Computed values

ordered Hf0.75Ti0.25N in Pm-3m | r2SCAN meta-GGA | Ti-projected spin moment magnitude from a calculation with spin-orbit coupling: 0.40 μB
InScTe3 in R3m, (10-17)-oriented surface | r2SCAN+rVV10 | surface energy γ: 0.52 J/m²
FeCo2Pt6 in C2/m | r2SCAN meta-GGA | V/N: 14.2 A^3/atom
Tm(HCO2)3 in R3m | r2SCAN meta-GGA (remark: 4f levels left out) | energy above the convex hull: 132 meV/atom | ρ_calc: 4.26 g/cm³